First-principles data

F6MgRbTi [Imma, no. 74] | DFT-HSE06 | magnitude of the largest Ti magnetic moment within atomic spheres: 0.72 μB
NiO5Ti2 [Cmcm, no. 63] | DFT-HSE06 | magnitude of the largest Ni magnetic moment within atomic spheres: 1.69 μB
F8FeSb2 [P-1, no. 2] | DFT-HSE06 | magnitude of the largest Fe magnetic moment within atomic spheres: 3.45 μB
F6MnMoTl [P-31c, no. 163] | DFT-HSE06 | magnitude of the largest Mn magnetic moment within atomic spheres: 4.30 μB | magnitude of the largest Mo magnetic moment within atomic spheres: 1.77 μB
F6MgNiRb2 [P4/mmm, no. 123] | DFT-HSE06 | magnitude of the largest Ni magnetic moment within atomic spheres: 1.77 μB
Cl6CsW [R-3, no. 148] | DFT-HSE06 | magnitude of the largest W magnetic moment within atomic spheres: 0.60 μB
I5La2 [P21/m, no. 11] | DFT-HSE06 | magnitude of the largest La magnetic moment within atomic spheres: 0.18 μB
Mn4O12YZn3 [Im-3, no. 204] | DFT-HSE06 | magnitude of the largest Mn magnetic moment within atomic spheres: 2.92 μB
Br6CsV2 [C2/m, no. 12] | DFT-HSE06 | magnitude of the largest V magnetic moment within atomic spheres: 2.53 μB
Cr4Mn3O12Sr [Im-3, no. 204] | DFT-HSE06 | magnitude of the largest Mn magnetic moment within atomic spheres: 3.39 μB | magnitude of the largest Cr magnetic moment within atomic spheres: 2.32 μB
Br5MnNp [C2/c, no. 15] | DFT-HSE06 | magnitude of the largest Mn magnetic moment within atomic spheres: 4.45 μB | magnitude of the largest Np magnetic moment within atomic spheres: 3.78 μB
I6PaV [P-31m, no. 162] | DFT-HSE06 | magnitude of the largest V magnetic moment within atomic spheres: 2.65 μB | magnitude of the largest Pa magnetic moment within atomic spheres: 0.95 μB